crystal & symmetry & theory & remark & top optical phonon [cm-1] \\
\hline
ZrNb₃C₂P₂ & P3m1 & PET-MAD-S 1.6 (machine-learned potential) & without LO-TO splitting & 545 \\